Calculated properties

Cu2HgSnSe3S in Cm by r2SCAN+SOC (remark: The undoped crystal's own electrons and holes change the coefficient by 10 μV/K or more up to 10¹⁹ per cm³ at 300 K, up to 10²⁰ at 600 K and up to 10²⁰ at 900 K, and the second set's often at heavier doping and lower temperature too. Those values, of which some even have their sign reversed, hang on the gap, and on giving electrons and holes the same relaxation time. r2SCAN can close a real gap. HSE06 gives these bands a gap of 0.40 eV) -> undoped thermopower at 300 K with ∇T along the direction of best electrical conduction -39 μV/K, undoped thermopower at 600 K with ∇T along the direction of best electrical conduction -44 μV/K, undoped thermopower at 900 K with ∇T along the direction of best electrical conduction -55 μV/K, intrinsic S at T = 300 K along the principal axis with the second-largest σ -68 μV/K, intrinsic S at T = 600 K along the principal axis with the second-largest σ -57 μV/K, intrinsic S at T = 900 K along the principal axis with the second-largest σ -71 μV/K
Ga6P2AsSb3 in P3m1, ε_[0001] = +1.2%, uniaxial by GAM -> volume 26.9 Å³ per atom